{"compound": "cubic CdRhNiSn", "space_group": "F4̄3m", "method": "hybrid DFT (HSE06)", "heat of formation [eV per atom]": -0.30}
{"compound": "monoclinic Nb₂RhSe₆", "space_group": "C2/m", "method": "r²SCAN+rVV10", "Im ε_inter at ħω = 0.5 eV": 17, "Im ε_inter at ħω = 0.75 eV": 10, "Im ε_inter at ħω = 1 eV": 7.3, "Im ε_inter at ħω = 1.25 eV": 6.7, "Im ε_inter at ħω = 1.5 eV": 7.8, "Im ε_inter at ħω = 2 eV": 11}